Within r2SCAN+U, Cl2CrF2Li2 [Fdd2] is found to have a volume of the conventional unit cell (56 atoms) of 897.7 Å³.
Within r2SCAN meta-GGA, Al4FeMn [P4/mmm] is found to have a volume of the conventional unit cell of 79.98 Å³ and a number of atoms in the cell of 6.
HgInLiS6Zn3 [P1] was studied in r2SCAN meta-GGA, where its volume of the conventional unit cell (24 atoms) equals 515.0 Å³.
orthorhombic BaBr2 [Pnma] was studied in PET-OMat (a learned potential that was trained on PBE), at its own relaxed structure and not DFT's, where its volume of the conventional unit cell equals 430.7 Å³, its number of atoms in the cell equals 12 and its volume per atom equals 35.89 Å³.
Within HSE06 hybrid DFT, NaBa3Ta2O9 [P-3m1] is found to have a volume of the conventional unit cell of 219.1 Å³, a number of atoms in the cell of 15 and a volume per atom of 14.61 Å³.
Within r2SCAN+rVV10, HgAu2SnTe4 [I-42m] is found to have a volume of the conventional unit cell (Z = 2) of 523.4 Å³.
Within TM, LiInS2 (lithium indium sulfide) [P-4m2] is found to have a volume of the conventional unit cell (Z = 1) of 88.61 Å³.
Fe3Co4Si2 [P-3m1] was studied in SevenNet-l3i5 (machine-learned potential), where its volume of the conventional unit cell (9 atoms) equals 98.68 Å³.